[DFT (r2SCAN)] calcium pyrotantalate (Ca₂Ta₂O₇) (No. 4): shortest Ta–O bond length = 1.82 Å, shortest Ca–O bond length = 2.29 Å
[r2SCAN+rVV10] K₃PaTi₂Te₆ (No. 12): shortest Ti–Te bond length = 2.86 Å, shortest Pa–Te bond length = 3.05 Å, shortest K–Te bond length = 3.36 Å